DFT results

According to DFT (r2SCAN), Mg2MoO5 in C2/m has an atomic volume of 14.0 A^3/atom.
At the DFT (r2SCAN) level, Ta3MoGa2C2 in P3m1 shows an atomic volume of 13.9 A^3/atom.
According to DFT (r2SCAN), AuGe13Si17P in Pm has an average Au Bader charge of -0.93 e, an average Ge Bader charge of -0.17 e, an average Si Bader charge of 0.24 e and an average P Bader charge of -0.84 e.
Experiment gives WSe2 (P63/mmc) a formation enthalpy of -185.3 kJ/mol (298 K). According to OFR2, 2H-WSe2 in P63/mmc has an enthalpy of formation of -0.60 eV atom⁻¹.